Calculated properties

[GGA-PBEsol] monoclinic In₂O₇Ti₂ (C2/m, no. 12), -1% biaxial strain in the (001) plane (remark: without LO-TO splitting): highest zone-center phonon frequency = 876 cm⁻¹